Simulation summary

Q: What does GGA-PBEsol give for ScIn2Al [P4/mmm] (using the YIn2Al cell parameters)?
A: The DOS within ~0.2 eV of E_F is 0.506 states/eV per atom, the polarization-averaged intraband plasma energy is 5.925 eV, the in-plane Drude plasma frequency is 6.083 eV, the Drude plasma frequency for light polarized along c is 5.594 eV, the bulk resistivity × MFP, directional mean is 11.04 10⁻¹⁶ Ω m² and the bulk resistivity × MFP, basal plane is 10.37 10⁻¹⁶ Ω m².

Task: estimate the r²SCAN result for Ba2Pt6ZnSi [R-3m].
Answer: worst-axis ρ_0λ 159 ×10⁻¹⁶ Ω m²

Task: estimate the r²SCAN result for Ca2Sc2Sn2O [I4/mmm].
Answer: shear modulus 43.2 GPa, Young modulus 106 GPa, Poisson's ratio ν 0.23, density ρ 4.35 g/cm3, modulus of hydrostatic compression 63.4 GPa and universal elastic anisotropy index 0.48

Q: What does r²SCAN+rVV10 give for Cs2PaI4Cl2 [C2/m]?
A: The electron effective mass m* is 8.60 m_e.